With DFT (r2SCAN), we obtain for C3HfNNb3 [P4/mmm, no. 123] a formation enthalpy of -0.96 eV atom⁻¹. Calculations on F5La3O2 [Pnma, no. 62] with DFT (r2SCAN) (remark: has imaginary modes; without LO-TO splitting) yield a maximum zone-center phonon frequency (no LO-TO splitting) of 526 cm^-1. Calculations on Ni2O6PdTi [R3, no. 146] with r²SCAN+U yield a cV(298 K) of 0.515 J/(g K). With DFT (r2SCAN), we obtain for the (10-11) surface of ThNi2 [P6/mmm] (no spin) an electron work function of 3.31 eV. Calculations on LaCmV2O8 [I-4m2, no. 119] with DFT (r2SCAN) yield a total magnetic moment of 7 μB per formula unit and a magnetic polarization J of 0.46 T. Calculations on F8In2Sn3 [C2/c, no. 15] with r²SCAN+rVV10 yield a hole effective mass mh* at 5° from the (001) normal of 1.2 m₀, a hole mass 5° off the a-axis of 4.1 m₀ and a mh* along b of 8.6 m₀. With DFT (r2SCAN), we obtain for AlCoHfRu [F-43m, no. 216] a second-order elastic constant C11 of 373 GPa, a second-order elastic constant C12 of 119 GPa and a second-order elastic constant C44 of 115 GPa. With hybrid DFT (HSE06), we obtain for diffusion of the Y_La-V_La complex in hexagonal lanthanum(III) oxide [P-3m1, no. 164] (charge state -3) an Em in the (0 0 1) plane of 1.91 eV and a peak energy of the highest guest-atom jump of 1.91 eV. Calculations on Ga3VO7 [R3m] with DFT (r2SCAN) (remark: signs depend on the cell's orientation) yield an EO coefficient r33 of -4.62 pm/V, an EO coefficient r22 of 1.05 pm/V, an EO coefficient r51 of 0.68 pm/V and an EO coefficient r13 of 0.42 pm/V. Calculations on BiO3Y [Pnma, no. 62] with DFT (r2SCAN) yield a compression modulus of 123 GPa. Calculations on Co4InSe8 [F-43m, no. 216] with hybrid DFT (HSE06) yield an average DOS within approximately ±0.4 eV of the Fermi level of 0.313 states/eV per atom. Calculations on Si0.65Mg0.35Ox glass with r²SCAN+rVV10 (remark: a learned potential made the glass) yield a harmonic heat capacity at 100 K of 0.274 J/(g K), a harmonic heat capacity at 150 K of 0.441 J/(g K), a harmonic heat capacity at 200 K of 0.579 J/(g K), a harmonic heat capacity at 250 K of 0.691 J/(g K), a harmonic heat capacity at 300 K of 0.783 J/(g K) and a harmonic heat capacity at 400 K of 0.917 J/(g K). Calculations on Li3Mo4N3O5 [Cm, no. 8] with r²SCANh yield a density ρ of 5.78 g/cm³ and a formation energy with respect to competing phases of 212 meV atom⁻¹. With DFT (PBEsol), we obtain for stannite-type copper zinc tin sulfide a polycrystalline shear modulus in the Voigt-Reuss-Hill approximation of 30.42 GPa, a Young's modulus E in the Hill approximation of 80.92 GPa, a stiffness matrix element C11 of 103.3 GPa, a stiffness matrix element C12 of 68.47 GPa, a stiffness matrix element C13 of 66.66 GPa and a stiffness matrix element C33 of 105.2 GPa. With DFT (r2SCAN), we obtain for Chevrel phase LuMo6S8 a second-order elastic constant C11 of 132 GPa, a second-order elastic constant C12 of 56.8 GPa, a second-order elastic constant C13 of 74.0 GPa, a second-order elastic constant C33 of 254 GPa, a second-order elastic constant C44 of 57.9 GPa and a second-order elastic constant C14 of 21.7 GPa. With DFT (r2SCAN), we obtain for IrLiO6Si2 [R3, no. 146] a CBM effective mass of 2.04 m₀. With DFT (r2SCAN), we obtain for DyO8RbW2 [P-3m1, no. 164] (remark: 4f levels left out) an energy above the ground-state hull of 56 meV atom⁻¹, a density ρ of 5.16 g/cm³ and a spin-orbit-corrected formation energy per atom of -2.710 eV atom⁻¹. With DFT (PBEsol), we obtain for the (10-10) facet of Co5Fe6Ni [P-3m1, no. 164] (d_slab = 10.3 Å) an average DOS within approximately ±0.2 eV of the Fermi level of 0.884 states/eV per atom and a near-EF spin polarization of -60.34 %. Calculations on Al15Hf5La3O37 [Cc, no. 9] with hybrid DFT (HSE06) yield a formation enthalpy of -3.19 eV atom⁻¹. With AFQMC on cohesion (against r²SCAN), we obtain for As2O6Pb [P-31m, no. 162] a change in cohesive energy on going from DFT to auxiliary-field QMC of 0.09 eV atom⁻¹. With DFT (r2SCAN), we obtain for O6RhSr2Ti [C2/m, no. 12] a total magnon bandwidth W_mag of 250 meV. Calculations on FeCm4OS6 [P63mc, no. 186] with DFT (r2SCAN) yield a shortest Cm–O bond length of 2.30 Å, a Fe–S nearest-neighbor distance of 2.46 Å and a shortest Cm–S bond length of 2.72 Å. Calculations on the H–vacancy complex (H_i–V_In) in indium gallium zinc oxide [P2/m, no. 10] (ordered alloy) with hybrid DFT (HSE06) (remark: the host may rearrange around v_In–H_i(+1); the host may rearrange around v_In(0)) yield a pair binding energy (positive if bound) for V_In^{0} + H_i^{+1} → (V_In–H_i)^{+1} of 1.64 eV. Calculations on Sr4Rh7P6 [Im-3m] with DFT (r2SCAN) (remark: metallic, and in good metals electrons carry most of the heat) yield a B/G of 1.73, a longitudinal elastic wave velocity (vl) of 4.95 km/s, a speed of sound (transverse waves) of 2.82 km/s, a Debye sound velocity vD of 3.14 km/s, a T_Debye of 358 K and a minimum lattice thermal conductivity of 0.87 W m⁻¹ K⁻¹. With DFT (r2SCAN), we obtain for Mn2NbTi6 [C2/m, no. 12] an abs. cross section per particle volume (small sphere in water, 400–700 nm) of 10 μm²/μm³ and an abs. cross section per particle volume (small sphere in water, 700–1350 nm) of 4.1 μm²/μm³. With r²SCAN+U, we obtain for VO2(B) [C2/m] a second-order elastic constant C46 of -6.9 GPa. With DFT (r2SCAN), we obtain for PdRh5Ti6 [Immm, no. 71] a DOS(EF) of 0.97 per eV per atom. Calculations on BiIn2 [P63/mmc, no. 194] with r²SCAN+rVV10 yield a compression modulus of 45 GPa. Calculations on Cs2F12Pu3Rb [R-3m, no. 166] with r²SCAN+U yield a formation enthalpy of -3.67 eV atom⁻¹. With r²SCAN with HSE06 band edges, we obtain for Nb substituting for W (Nb_W) in N3ScW [R3c, no. 161] (reservoirs: phases into which the host would decompose) an E_f(q = -1, EF = E_VBM) of 2.68 eV. Calculations on the (100) facet of O7Sc2V2 [P-1, no. 2] (O-terminated, with O and Sc beneath) with r²SCAN+U yield a perpendicular relaxation of the outermost oxygen atoms away from the slab's central plane of -0.01 Å. With r²SCAN+rVV10, we obtain for AgBr6Pb2Rb [R3, no. 146] a 4p orbital population per Rb atom (occupied states) of 6.0, a centroid of the occupied Rb 4p PDOS (E_VBM = 0) of -9.88 eV, a 4d orbital population per Ag atom (occupied states) of 9.9, a centroid of the occupied Ag 4d PDOS (E_VBM = 0) of -1.85 eV, a 6s orbital population per Pb atom (occupied states) of 2.0 and a centroid of the occupied Pb 6s PDOS (E_VBM = 0) of -6.80 eV.